DFT results

Crystal & Space group & Case & Method & Result \\
\hline
rhombohedral GaRhF$_6$ & R-3 & at the lattice parameters of InRhF$_6$ & r²SCAN & static relative permittivity 6 \\
monoclinic BaFe$_2$Se$_3$ & Pm & - & r²SCAN+rVV10 & effective mass m$_n$* for electrons 2° away from the c axis 3.6 mₑ; electron mass in a direction 2° away from the perpendicular to the b–c plane 7.6 mₑ; effective electron mass in the b direction 12 mₑ \\
orthorhombic MnIrZn$_4$ & Cmcm & - & r²SCAN & plasma energy ħω_p 3.21 eV; rms Fermi velocity ⟨v_F²⟩^(1/2) 4.77 ×10⁵ m/s; product of resistivity and mean free path 24.6 ×10⁻¹⁶ Ω m²; minimum unscreened plasma frequency 1.92 eV; ω$_p$,max 4.46 eV; ρ × λ (best axis) 13.1 ×10⁻¹⁶ Ω m² \\
monoclinic La$_4$SbTe$_2$Se & P2/m & T = 300 K & r²SCAN+rVV10 & median mean free path of heat-carrying phonons 60 nm; median v$_g$ (heat carriers) 2.2 km s⁻¹; median phonon scattering time for heat-carrying modes 25 ps \\
orthorhombic HfTa$_2$C$_3$ & Immm & - & PBEsol + SOC & ħω_ph at 50% of cumulative ρ(77 K) 15 meV \\
Rb2LiVO4 & Cmc21 & at 300 K & r²SCAN & c-axis κ$_{ph}$ within one 100 nm crystallite 0.83 W m-1 K-1 \\
cubic TaNbMn$_2$ & Fm-3m & - & r²SCAN & Im ε$_{inter}$ at ħω = 0.5 eV 1.6; Im ε$_{inter}$ at ħω = 0.75 eV 1.8; Im ε$_{inter}$ at ħω = 1 eV 10; Im ε$_{inter}$ at ħω = 1.25 eV 22; Im ε$_{inter}$ at ħω = 1.5 eV 32; Im ε$_{inter}$ at ħω = 2 eV 40 \\
YCuBi2 & P4/nmm & - & r²SCAN+rVV10 & unscreened free-carrier plasma energy ħω_p 5.18 eV; minimum unscreened plasma energy over polarizations 3.03 eV; lowest plasmon energy 14.16 eV; α$_s$ (opaque sample) 41 %; T$_{lum}$ (film thickness 10 nm) 20 %; hyperbolic bandwidth 0.00 eV \\
monoclinic GaPoBr & P2$_1$/c & interstitial bromine & r²SCAN+rVV10 with HSE06 band edges & number of unpaired electrons (q = +1) 0.00; number of unpaired electrons (q = 0) 1; number of unpaired electrons (q = -1) 0.00 \\
monoclinic Sc$_2$Ni$_2$Zn$_3$ & C2/m & - & r²SCAN & unscreened free-carrier plasma energy ħω_p 4.18 eV; minimum unscreened plasma energy over polarizations 2.84 eV; lowest plasmon energy 13.56 eV; plasmonic figure of merit −ε′/ε″ at 633 nm 0.31; α$_s$ (opaque sample) 39 %; T$_{lum}$ (film thickness 10 nm) 29 % \\
monoclinic NaAg$_2$Bi$_3$S$_6$ & C2/m & - & r²SCAN shifted to the HSE06 gap + SOC & computed absorption onset energy minus bandgap 0.60 eV; threshold energy for direct absorption of 10 per micrometer 1.82 eV; α$_{dir}$(589 nm) 29 per μm; ideal solar conversion efficiency of a 0.5 micron thick PV cell without phonon-assisted absorption 16.1 % \\
KBa2Ta3O10 & P4/mmm & - & r²SCAN & average K Bader charge 0.91 e; average Ba Bader charge 1.59 e; average Ta Bader charge 2.95 e; average O Bader charge -1.29 e \\